Simulation summary

| compound | symmetry | case | method | remark | result |
|---|---|---|---|---|---|
| Tb₄Sb₃ | #220 | isolated W impurity | r2SCAN+rVV10 | it replaces Sb; with a chemical potential of -2.51 eV for the replaced atom | impurity solution energy relative to its pure element 2.04 eV |
| 4H-Ag | P63/mmc | dilute Al solute | r2SCAN meta-GGA | it replaces Ag | impurity solution energy relative to its pure element -0.15 eV; E_sol at the solubility limit 0.16 eV; ΔV -2.6 Å³ per solute atom |
| Ca3Rh8B6 | Fmmm | dilute Mn solute | r2SCAN meta-GGA | it replaces Ca; with a chemical potential of -1.84 eV for the replaced atom | impurity solution energy relative to its pure element 0.07 eV |
| Ta₃B₂ | #127 | isolated Cu impurity | r2SCAN meta-GGA | it replaces B; with a chemical potential of -1.85 eV for the replaced atom | impurity solution energy relative to its pure element 1.03 eV |
| MnB₄ | #58 | isolated Ga impurity | r2SCAN meta-GGA | it replaces B; with a chemical potential of -0.09 eV for the replaced atom | impurity solution energy relative to its pure element 3.01 eV |
| W3Fe3N | Fd-3m | dilute O solute on N's site | r2SCAN meta-GGA | with a chemical potential of -0.96 eV for the replaced atom | impurity solution energy relative to its pure element -1.24 eV |
| Au₄Rh₃La₂ | #69 | isolated Cu impurity | r2SCAN meta-GGA | it replaces Rh; with a chemical potential of -0.08 eV for the replaced atom | impurity solution energy relative to its pure element -0.18 eV |
| AlB2-type YSi₂ | - | isolated Zn impurity | r2SCAN meta-GGA | it replaces Si; with a chemical potential of 0.0 eV for the replaced atom | impurity solution energy relative to its pure element -0.82 eV |
| Nb₅Si₃ | #193 | isolated Rh impurity | r2SCAN meta-GGA | it replaces Si; with a chemical potential of -1.37 eV for the replaced atom | impurity solution energy relative to its pure element -0.22 eV |
| ThCr2Si2-type Ru₂BaAs₂ | #139 | isolated Si impurity | r2SCAN meta-GGA | it replaces As; with a chemical potential of -1.35 eV for the replaced atom | impurity solution energy relative to its pure element -1.02 eV |
| Ta₂Ge | #62 | dilute B incorporated on the Ge sublattice | r2SCAN meta-GGA | with a chemical potential of -0.87 eV for the replaced atom | impurity solution energy relative to its pure element -0.78 eV |
| RhNiP | #129 | isolated Sr impurity | r2SCAN meta-GGA | it replaces Rh; with a chemical potential of -1.05 eV for the replaced atom | impurity solution energy relative to its pure element 2.06 eV |
| Cr | #229 | isolated Hf impurity | r2SCAN meta-GGA | it replaces Cr | impurity solution energy relative to its pure element 1.60 eV; E_sol at the solubility limit 1.60 eV; ΔV 11.0 Å³ per solute atom; solute magnetic moment 0.2 μB |
| Sn₂Mg₄Sr | #136 | isolated Ca impurity | r2SCAN meta-GGA | it replaces Sr; with a chemical potential of -1.22 eV for the replaced atom | impurity solution energy relative to its pure element -0.90 eV |